DFT results

ScInS3 (R3c) / LDA / volume of the unit cell (hexagonal axes, Z = 6): 625.1 Å³
W₃Ga (No. 223) / r²SCAN / unit cell volume: 122.9 Å³ / number of formula units Z: 2